Formula, Symmetry, Theory, Result
ZnNi2Br6, P-31m, r2SCAN+rVV10, cell volume V (Z = 1) 215.3 Å³; volume per atom 23.92 Å³
SbSBr, Pnma, PBE+D3, unit-cell volume (Z = 4) 313.4 Å³
PbSrHfS4, Cmmm, HISS, unit cell volume (28 atoms) 714.4 Å³
SrAgBi intermetallic, F4̄3m, HSE, unit cell volume 368.4 Å³; number of formula units Z 4
scandium rhodium germanide (ScRh₂Ge₂), I4/mmm, GGA-PBEsol, unit cell volume 163.3 Å³; number of formula units Z 2; volume per atom 16.33 Å³
mercury rhenium fluoride (HgReF₆), P4/m, r²SCAN, conventional cell volume 144.6 Å³; number of formula units Z 1; volume per atom 18.08 Å³
platinum technetium chloride (PtTcCl₆), P1̄, r2SCAN+rVV10, unit cell volume 188.6 Å³; number of atoms in the cell 8
cobalt copper indium antimonide (Co₃CuInSb), P3m1, GGA-PBEsol, volume of the unit cell (6 atoms) 79.87 Å³